Compound & Symmetry & Theory & r2SCAN energy change on adsorption of CH4 without dissociation [eV] \\
\hline
InGa3As4(100) surface & P-43m & r²SCAN & -0.06 \\